Calculated properties

HSE06 run on cristobalite-type AsBO₄ (space group I4̄), -1.2% biaxial strain in the (110) plane finished: calculated VBM–CBM gap = 6.9 eV